Calculated properties

Task: estimate the DFT-r2SCAN result for AgLuNi (#63).
Answer: cell volume 215.6 Å³ and number of atoms in the cell 12

Task: estimate the DFT-r2SCAN result for C2CrTa (#123).
Answer: cell volume 41.42 Å³, number of formula units Z 1 and volume per atom 10.36 Å³